Computed values

| Compound | Symmetry | System | Theory | Remark | Result |
|---|---|---|---|---|---|
| Li2AgAsI6 | R-3 | at 2 GPa | PBEsol | - | hole conductivity effective mass (directional harmonic mean) 0.463 m_0 |
| Cu2MnTiS2Se2 | Fmm2, no. 42 | - | r2SCAN+rVV10 | not the ground state; doubtful | hole conductivity effective mass (directional harmonic mean) 0.585 m_0 |
| C28H22O2S4 | P21/c, no. 14 | - | r2SCAN+rVV10 | - | hole conductivity effective mass (directional harmonic mean) 1.580 m_0 |
| Ga2Al2PSbAs2 | Pm, no. 6 | - | HSE06 | doubtful | hole conductivity effective mass (directional harmonic mean) 0.329 m_0 |
| KLi2P | R3m, no. 160 | - | r2SCAN | doubtful | hole conductivity effective mass (directional harmonic mean) 0.621 m_0 |
| ordered GeSe0.5Te0.5 | Pmn21, no. 31 | - | vdW-DF3-opt1 | - | hole conductivity effective mass (directional harmonic mean) 0.227 m_0 |
| As2TlO4F | C2/m, no. 12 | - | PBEsol | - | hole conductivity effective mass (directional harmonic mean) 1.226 m_0 |
| AgAu5TaNbS8 | P-4m2, no. 115 | - | r2SCAN-L | - | hole conductivity effective mass (directional harmonic mean) 0.589 m_0; energy of mixing ΔE_mix (reference states: Ag6TaNbS8 and Au6TaNbS8, both in space group P-4m2) 1.869 meV per atom |
| Ca2CN2H2 | P-3m1, no. 164 | using the Sr2CN2H2 cell parameters | AM05 | - | hole conductivity effective mass (directional harmonic mean) 1.397 m_0; G_VRH 19.21 GPa; Young's modulus (Voigt–Reuss–Hill average) 45.39 GPa; stiffness matrix element C11 45.05 GPa; stiffness matrix element C12 8.46 GPa |
| Rb2PBr5 | I4mm, no. 107 | - | BLYP+D3(BJ) | - | hole conductivity effective mass (directional harmonic mean) 1.626 m_0; G_VRH 9.03 GPa; Young's modulus (Voigt–Reuss–Hill average) 23.03 GPa; stiffness matrix element C11 27.95 GPa; stiffness matrix element C12 9.06 GPa |
| Ge4TeF6 | R3, no. 146 | - | rev-vdW-DF2 | doubtful | hole conductivity effective mass (directional harmonic mean) 0.506 m_0 |
| B6As5Sb | Cm, no. 8 | +2% (001) biaxial strain, out-of-plane dimension fixed | SCAN+rVV10 | - | hole conductivity effective mass (directional harmonic mean) 0.243 m_0 |